Calculated properties

* tetragonal rubidium zirconium oxide (Rb2Zr2O5) (P4/mmm, no. 123): DFT (PBE) conventional cell volume 155.6 Å³, number of atoms in the cell 9
* rhombohedral intermetallic TiNbCuAl3 (R3m, no. 160): PET-OMAD-S (machine-learned potential) conventional cell volume (hexagonal axes, 18 atoms) 267.3 Å³, volume per atom 14.85 Å³
* rhombohedral Rb2Ge2Se5 (R3, no. 146): r²SCAN+rVV10 conventional cell volume (hexagonal axes, Z = 6) 1868 Å³
* NiPt3 (Pmmm): DFT (PBEsol) conventional cell volume 56.07 Å³, number of atoms in the cell 4
* rhombohedral cadmium mercury sulfide (Cd6HgS7) (R3m, no. 160): r2SCAN meta-GGA conventional cell volume (hexagonal axes) 1073 Å³, number of formula units Z 3
* Co5Ni3 (I-4m2): DFT (PBEsol) conventional cell volume (Z = 2) 166.4 Å³
* cubic intermetallic ScAgCuIn (F-43m, no. 216): r2SCAN meta-GGA conventional cell volume 283.1 Å³, number of atoms in the cell 16
* PtCdIn (R-3m): r2SCAN meta-GGA conventional cell volume (hexagonal axes, Z = 6) 391.7 Å³, volume per atom 21.76 Å³
* tetragonal ordered Sr0.5Ca0.5NbO3 (P4/mmm, no. 123): MACE-MPA-0 (machine-learned potential) conventional cell volume 133.7 Å³, number of atoms in the cell 10
* MgCd2Y3Cu3 (Amm2): r2SCAN meta-GGA conventional cell volume 375.2 Å³, number of formula units Z 2, volume per atom 20.84 Å³
* monoclinic gold thorium niobium oxide (AuTh2Nb3O12) (C2/c, no. 15): r2SCAN meta-GGA conventional cell volume (72 atoms) 995.8 Å³
* cubic barium iridium oxide (Ba2IrO6) (Fm-3m, no. 225): MACE-MPA-0 (machine-learned potential) conventional cell volume (Z = 4) 584.7 Å³, volume per atom 16.24 Å³
* tetragonal cesium potassium selenide (Cs3KSe2) (P-4m2, no. 115): r2SCAN meta-GGA conventional cell volume 285.1 Å³, number of formula units Z 1
* rhombohedral bismuth aluminum telluride (BiAl2Te2) (R-3m, no. 166): r²SCAN+D4 conventional cell volume (hexagonal axes) 1007 Å³, number of formula units Z 6
* orthorhombic intermetallic TaVW6 (Cmmm, no. 65): r2SCAN meta-GGA conventional cell volume 252.5 Å³, number of atoms in the cell 16
* cubic Pb2FeTeO6 (Fm-3m, no. 225): DFT (PBEsol) conventional cell volume (Z = 4) 518.8 Å³